Calculated properties

At the DFT-r2SCAN level, CaCuGa4 (Cmcm) shows a C44 of 35.2 GPa, a C55 of 52.9 GPa and a C66 of 28.8 GPa.
At the PBEsol+DMFT level, MnCoNi2Te8 (C2/m) (remark: not the ground state) shows a highest long-lived on-site d-electron moment in the paramagnetic (PM) phase of 3.192 Bohr magnetons and a largest instantaneous d-shell moment m_inst of 3.409 Bohr magnetons.
According to DFT-r2SCAN, Y5Si3H (P6_3/mcm) has a volume per atom of 22 Å³ per atom.
At the r²SCAN+rVV10 level, YbSiBr6 (P-3) shows a volume per atom of 36 Å³ per atom.
At the DFT-r2SCAN level, Ba2PdPt2 (C2/c) shows a formation energy of -0.8 eV atom⁻¹.
According to DFT (LDA), CSe2 (Cmce) (at 4 GPa) has a bulk elastic modulus of 31 GPa.
According to DFT-r2SCAN, Hf4BiSbP2 (P-6m2) has an unsigned quadrupole coupling constant (QCC) of Sb of 53.6 MHz, a maximum antimony nuclear quadrupole resonance (NQR) frequency of 16.1 MHz, an EFG Vzz (P) of 0.14 ×10²¹ V/m² and an EFG asymmetry parameter η at the P site of 0.00.
According to DFT-r2SCAN, PdV2O6 (C2/c) (at 600 K) has a lattice thermal conductivity κL of 2.1 W/m-K, a lattice contribution to thermal conductivity in the isotopically pure limit of 2.1 W/m-K, a lattice thermal conductivity at a grain size of 100 nm of 2.0 W/m-K, a lattice thermal diffusivity of 0.78 mm²/s, a constant-volume heat capacity of 2.69 MJ/(m³ K) and a heat-capacity-weighted anharmonic linewidth (% of frequency) of 6.5.
According to DFT-r2SCAN, Ir5In2Sn5 (I4mm) has an unscreened intraband plasma energy of 2.64 eV, a lowest principal unscreened plasma frequency of 2.53 eV, a lowest-energy plasmon of 14.79 eV, a solar-weighted absorptance of an optically thick sample of 51 %, a daylight transmittance of a 10 nm film of 28 % and a width of the hyperbolic region of 0.00 eV.
According to DFT (LDA), the (100) surface of SrCuZnGe2 (P4/nmm) (6.4 Å film) (remark: doubtful: it includes the strain energy of another functional's geometry) has an E_surf of 1.1 J m⁻².
According to DFT-r2SCAN, Mg2PtGa (P63/mmc) has a formation energy of -0.7 eV atom⁻¹.
According to DFT-PBEsol, GaAl3Sb2As2 (Pmm2) has a bulk elastic modulus of 61 GPa.
At the DFT-r2SCAN level, Zr11Co4Cu9 (Cmmm) shows a magnetic moment per atom of 0.1 Bohr magnetons per atom.
At the DFT-HSE06 level, Zn2VO3(PO4) (Cm) shows a calculated smallest direct gap of 4.06 eV and a calculated band gap with SOC of 3.92 eV.
At the r²SCAN+rVV10 with HSE06 band edges level, CoAl(111) (Pm-3m) on an Ag2BaGeS4(100) (I-42m) substrate (remark: this method failed a lab check: a barrier's change between two metals on one substrate) shows a ΦBn of 1.25 eV and a ΦBp of 0.373 eV.
At the r²SCAN+rVV10 shifted to the HSE06 gap level, Rb2NaPaS4 (P2/m) shows a static refractive index n(0) of 2.12, an ion-clamped dielectric constant of 4.51, a 589 nm refractive index of 2.24, a zero-frequency electronic birefringence Δn(0) of 0.204, a birefringence value (Δn) at λ = 589 nm of 0.253 and a reciprocal dispersive power of 11.